First-principles data

compound  method  remark  result
P-3m1 CaMg2Sb2(0001) on Cc Cu2SiSe3(010)  r2SCAN+rVV10  -  work of separation per unit area 0.71 J/m2; minimum distance across the interface d_min 2.52 angstrom; interface dipole (ID) -1.29 eV
F-43m BeTe(100) on P-3m1 La2O2Se(01-11)  r2SCAN+rVV10  -  work of separation per unit area 1.20 J/m2; minimum distance across the interface d_min 1.51 angstrom; interface dipole (ID) 1.82 eV
monoclinic Nb2O5(100)/rhombohedral Sb2TeSe2(0001) junction  r2SCAN+rVV10  -  work of separation per unit area 0.31 J/m2; minimum distance across the interface d_min 3.07 angstrom
tetragonal SnO2(110)/monoclinic HgCdO2(100) junction  r2SCAN+rVV10  -  work of separation per unit area 0.968 J/m2; minimum distance across the interface d_min 2.10 angstrom; interface dipole (ID) 0.720 eV
Ir(111) deposited on SiO2(0001) (quartz structure)  r2SCAN+rVV10  this method failed a lab check: a work of adhesion's change between two substrates  interface separation energy 0.370 J/m2; work of adhesion Wad (at most 2γ_metal) 0.368 J/m2; Young's contact angle 151 °
Fm-3m PbS(100) on P4/nmm SrHBr(001)  r2SCAN+rVV10  -  work of separation per unit area 0.338 J/m2; minimum distance across the interface d_min 3.20 angstrom; interface dipole (ID) -0.0330 eV
orthorhombic Ag3Sn(100)/tetragonal Nb21S8(110) junction  r2SCAN+rVV10  -  work of separation per unit area 2.96 J/m2; minimum distance across the interface d_min 2.79 angstrom; contact potential difference V_CPD 0.913 eV
Cu3Au(111) deposited on MoB2(10−14) (rhombohedral MoB2 structure)  r2SCAN+rVV10  -  interface separation energy 2.88 J/m2; work of adhesion Wad (at most 2γ_metal) 2.88 J/m2; Young's contact angle 40 °; interfacial spacing d 1.90 angstrom
Pnma CaTiO3(001) on F-43m AlP(110)  r2SCAN+rVV10  -  work of separation per unit area 1.72 J/m2; minimum distance across the interface d_min 1.82 angstrom; interface dipole (ID) -2.28 eV
cubic InP(110)/tetragonal SrS2(112) junction  r2SCAN+rVV10  -  work of separation per unit area 1.02 J/m2; minimum distance across the interface d_min 2.70 angstrom; interface dipole (ID) 1.41 eV
Im-3m Ta(111) on P63/mmc Ti2GaN(0001)  r2SCAN+rVV10  -  work of separation per unit area 4.34 J/m2; minimum distance across the interface d_min 2.65 angstrom; contact potential difference V_CPD -1.05 eV
I41/amd Sn(100) on F-43m InP(110)  r2SCAN+rVV10  this method failed a lab check: work of separation  work of separation per unit area 0.79 J/m2